Computed values

Calculations on NaPb2SbTe4 in Cm, monoclinic with derived from perturbation theory for the dielectric response (r2SCAN) yield a largest principal refractive index of 4.62 and an average transverse effective charge of antimony of 6.68 e.